Computed values

Sr$_{2}$Ca$_{4}$P$_{3}$At$_{3}$ (space group C2/m, no. 12); DFT-PBEsol; aggregate compressional wave velocity V$_{P}$ 3.625 km/s; S-wave velocity of the polycrystalline material 2.101 km/s; Debye temperature derived from elastic moduli 220.1 K
PtSbTe (space group Pmn2$_{1}$, no. 31); DFT-PBEsol; aggregate compressional wave velocity V$_{P}$ 3.780 km/s; S-wave velocity of the polycrystalline material 1.695 km/s; Debye temperature derived from elastic moduli 196.0 K
HfCr4Al3 (space group P4/mmm); DFT-PBEsol; aggregate compressional wave velocity V$_{P}$ 6.104 km/s; S-wave velocity of the polycrystalline material 3.598 km/s; Debye temperature derived from elastic moduli 488.3 K